Computed values

When MoCu in P4/mmm, no. 123 is calculated with PET-OMAD-S (machine-learned potential), the conventional cell volume is 26.73 Å³ and the number of atoms in the cell is 2. When ordered Hg0.75Zn0.25S0.5Se0.5 in I4/mmm, no. 139 is calculated with PET-OMAD-S (machine-learned potential), the conventional cell volume is 329.7 Å³ and the number of atoms in the cell is 16.